Simulation summary

formula, space group, functional, result
K2Mn2CrS4, Ibam, r2SCAN+rVV10, conventional cell volume (36 atoms) 807.5 Å³; volume per atom 22.43 Å³
tetragonal BaNb2O6 (barium metaniobate), "P4mm, #99", r2SCAN, conventional cell volume 131.2 Å³; number of formula units Z 1